Simulation summary

crystal  space group  case  theory  linear CTE at 300 K (MD, universal potential) [10⁻⁶/K]
GaCo4Y4  C2/m  temperature: 2400  PET-OMat, by classical dynamics at 300 K  11.7